Task: estimate the r2SCAN result for 119Sn Mössbauer spectroscopy of Mg2Rh4GaSn (space group P4/mmm).
Answer: isomer shift against CaSnO3 or SnO2 (Sn) 1.24 mm/s, quadrupole splitting (Sn) -0.06 mm/s, field gradient Vzz (Sn) 0.75 ×10²¹ V/m² and field gradient's asymmetry (Sn) 0.00

Task: estimate the r2SCAN result for 119Sn Mössbauer spectroscopy of RbMgSn (space group C2/m).
Answer: isomer shift against CaSnO3 or SnO2 (Sn) 2.05 mm/s, quadrupole splitting (Sn) -2.09 mm/s, field gradient Vzz (Sn) 25.2 ×10²¹ V/m² and field gradient's asymmetry (Sn) 0.06

Q: What does r2SCAN give for 119Sn Mössbauer spectroscopy of ZnSnP2O7 (space group P-1)?
A: The isomer shift against CaSnO3 or SnO2 (Sn) is 3.38 mm/s, the quadrupole splitting (Sn) is 1.81 mm/s, the field gradient Vzz (Sn) is -20.4 ×10²¹ V/m² and the field gradient's asymmetry (Sn) is 0.66.

Task: estimate the r2SCAN result for 119Sn Mössbauer spectroscopy of CuSn4 (space group P4/mmm).
Answer: isomer shift against CaSnO3 or SnO2 (Sn) 2.42 mm/s, quadrupole splitting (Sn) 0.27 mm/s, field gradient Vzz (Sn) 2.80 ×10²¹ V/m² and field gradient's asymmetry (Sn) 0.97

Q: What does r2SCAN give for the 119Sn Mössbauer spectrum of Co4Ga3Sn (space group R-3m)?
A: The isomer shift against CaSnO3 or SnO2 (Sn) is 1.22 mm/s, the quadrupole splitting (Sn) is -0.09 mm/s, the field gradient Vzz (Sn) is 1.07 ×10²¹ V/m² and the field gradient's asymmetry (Sn) is 0.00.

Q: What does r2SCAN+rVV10 give for 119Sn Mössbauer spectroscopy of K2La2SnS6 (space group C2/m)?
A: The isomer shift against CaSnO3 or SnO2 (Sn) is 1.08 mm/s, the quadrupole splitting (Sn) is 0.44 mm/s, the field gradient Vzz (Sn) is -5.23 ×10²¹ V/m² and the field gradient's asymmetry (Sn) is 0.21.

Q: What does r2SCAN give for 119Sn Mössbauer spectroscopy of AgRhSnS4 (space group Imma)?
A: The isomer shift against CaSnO3 or SnO2 (Sn) is 1.47 mm/s, the quadrupole splitting (Sn) is 0.62 mm/s, the field gradient Vzz (Sn) is -7.32 ×10²¹ V/m² and the field gradient's asymmetry (Sn) is 0.37.

Task: estimate the r2SCAN result for 119Sn Mössbauer spectroscopy of Mg3Ru2ZnSn3 (space group P-62m).
Answer: isomer shift against CaSnO3 or SnO2 (Sn) 1.64 mm/s, quadrupole splitting (Sn) 0.70 mm/s, field gradient Vzz (Sn) -8.36 ×10²¹ V/m² and field gradient's asymmetry (Sn) 0.32

Q: What does r2SCAN give for the 119Sn Mössbauer spectrum of Ca2SnIrO6 (space group P21/c)?
A: The isomer shift against CaSnO3 or SnO2 (Sn) is 0.23 mm/s, the quadrupole splitting (Sn) is 0.34 mm/s, the field gradient Vzz (Sn) is -3.67 ×10²¹ V/m² and the field gradient's asymmetry (Sn) is 0.82.

Task: estimate the r2SCAN result for 119Sn Mössbauer spectroscopy of La5Sn3O (space group P63/mcm).
Answer: isomer shift against CaSnO3 or SnO2 (Sn) 1.92 mm/s, quadrupole splitting (Sn) -0.91 mm/s, field gradient Vzz (Sn) 10.7 ×10²¹ V/m² and field gradient's asymmetry (Sn) 0.40

Task: estimate the r2SCAN result for 119Sn Mössbauer spectroscopy of SrGaSn2 (space group C2/c).
Answer: isomer shift against CaSnO3 or SnO2 (Sn) 2.32 mm/s, quadrupole splitting (Sn) -0.76 mm/s, field gradient Vzz (Sn) 8.24 ×10²¹ V/m² and field gradient's asymmetry (Sn) 0.85

Task: estimate the r2SCAN+rVV10 result for 119Sn Mössbauer spectroscopy of Cd2SnAs4 (space group Pnma).
Answer: isomer shift against CaSnO3 or SnO2 (Sn) 1.89 mm/s, quadrupole splitting (Sn) 0.22 mm/s, field gradient Vzz (Sn) -2.61 ×10²¹ V/m² and field gradient's asymmetry (Sn) 0.18

Q: What does r2SCAN+rVV10 give for the 119Sn Mössbauer spectrum of Mg3SnSe4 (space group I-42m)?
A: The isomer shift against CaSnO3 or SnO2 (Sn) is 3.98 mm/s, the quadrupole splitting (Sn) is -0.02 mm/s, the field gradient Vzz (Sn) is 0.22 ×10²¹ V/m² and the field gradient's asymmetry (Sn) is 0.00.

Task: estimate the r2SCAN result for 119Sn Mössbauer spectroscopy of Ba2Hg3Sn (space group Cm).
Answer: isomer shift against CaSnO3 or SnO2 (Sn) 2.16 mm/s, quadrupole splitting (Sn) 0.46 mm/s, field gradient Vzz (Sn) -5.30 ×10²¹ V/m² and field gradient's asymmetry (Sn) 0.50

Q: What does r2SCAN give for the 119Sn Mössbauer spectrum of Pd6AgSn (space group P4/mmm)?
A: The isomer shift against CaSnO3 or SnO2 (Sn) is 1.48 mm/s, the quadrupole splitting (Sn) is 0.29 mm/s, the field gradient Vzz (Sn) is -3.49 ×10²¹ V/m² and the field gradient's asymmetry (Sn) is 0.00.

Task: estimate the r2SCAN result for 119Sn Mössbauer spectroscopy of BaPd3Sn2 (space group P6mm).
Answer: isomer shift against CaSnO3 or SnO2 (Sn) 1.74 mm/s, quadrupole splitting (Sn) 1.21 mm/s, field gradient Vzz (Sn) -14.6 ×10²¹ V/m² and field gradient's asymmetry (Sn) 0.00

Q: What does r2SCAN give for 119Sn Mössbauer spectroscopy of In12Sn6Bi (space group R-3m)?
A: The isomer shift against CaSnO3 or SnO2 (Sn) is 2.69 mm/s, the quadrupole splitting (Sn) is 0.34 mm/s, the field gradient Vzz (Sn) is -3.66 ×10²¹ V/m² and the field gradient's asymmetry (Sn) is 0.93.

Q: What does r2SCAN+rVV10 give for 119Sn Mössbauer spectroscopy of AgSnSi2Te6 (space group C2/c)?
A: The isomer shift against CaSnO3 or SnO2 (Sn) is 3.11 mm/s, the quadrupole splitting (Sn) is 0.21 mm/s, the field gradient Vzz (Sn) is -2.52 ×10²¹ V/m² and the field gradient's asymmetry (Sn) is 0.21.

Task: estimate the r2SCAN result for the 119Sn Mössbauer spectrum of TaSn2 (space group I4/mcm).
Answer: isomer shift against CaSnO3 or SnO2 (Sn) 2.02 mm/s, quadrupole splitting (Sn) 2.05 mm/s, field gradient Vzz (Sn) -24.4 ×10²¹ V/m² and field gradient's asymmetry (Sn) 0.28

Q: What does r2SCAN+rVV10 give for 119Sn Mössbauer spectroscopy of NaTiSnCl6 (space group C2/c)?
A: The isomer shift against CaSnO3 or SnO2 (Sn) is 4.34 mm/s, the quadrupole splitting (Sn) is 0.17 mm/s, the field gradient Vzz (Sn) is -2.01 ×10²¹ V/m² and the field gradient's asymmetry (Sn) is 0.20.

Q: What does r2SCAN give for 119Sn Mössbauer spectroscopy of Y2Co2SnC (space group Immm)?
A: The isomer shift against CaSnO3 or SnO2 (Sn) is 1.58 mm/s, the quadrupole splitting (Sn) is 1.71 mm/s, the field gradient Vzz (Sn) is -20.0 ×10²¹ V/m² and the field gradient's asymmetry (Sn) is 0.45.

Q: What does r2SCAN give for the 119Sn Mössbauer spectrum of Ca3SnSi2O9 (space group P21/c)?
A: The isomer shift against CaSnO3 or SnO2 (Sn) is 0.11 mm/s, the quadrupole splitting (Sn) is -0.86 mm/s, the field gradient Vzz (Sn) is 9.22 ×10²¹ V/m² and the field gradient's asymmetry (Sn) is 0.88.

Q: What does r2SCAN give for 119Sn Mössbauer spectroscopy of Ti10Sn3Bi3 (space group P-62m)?
A: The isomer shift against CaSnO3 or SnO2 (Sn) is 1.71 mm/s, the quadrupole splitting (Sn) is -1.23 mm/s, the field gradient Vzz (Sn) is 13.7 ×10²¹ V/m² and the field gradient's asymmetry (Sn) is 0.71.

Task: estimate the r2SCAN result for 119Sn Mössbauer spectroscopy of Bi2ZnSnO6 (space group P21/c).
Answer: isomer shift against CaSnO3 or SnO2 (Sn) 0.21 mm/s, quadrupole splitting (Sn) -0.18 mm/s, field gradient Vzz (Sn) 2.04 ×10²¹ V/m² and field gradient's asymmetry (Sn) 0.67

Task: estimate the r2SCAN result for 119Sn Mössbauer spectroscopy of ZnSnGe2O6 (space group C2/c).
Answer: isomer shift against CaSnO3 or SnO2 (Sn) 3.06 mm/s, quadrupole splitting (Sn) 1.91 mm/s, field gradient Vzz (Sn) -22.4 ×10²¹ V/m² and field gradient's asymmetry (Sn) 0.45

Task: estimate the r2SCAN result for 119Sn Mössbauer spectroscopy of Ti5Pd6Sn (space group Immm).
Answer: isomer shift against CaSnO3 or SnO2 (Sn) 1.55 mm/s, quadrupole splitting (Sn) -0.81 mm/s, field gradient Vzz (Sn) 9.70 ×10²¹ V/m² and field gradient's asymmetry (Sn) 0.21